formula; space group; case; theory; result
InBrCl4; C2/c, No. 15; -; r2SCAN+rVV10; heat of formation -1.0 eV per atom
Zr24RuW7N48; Cm, No. 8; (0 2 1)-oriented surface; r2SCAN; surface energy per unit area 1.0 J/m2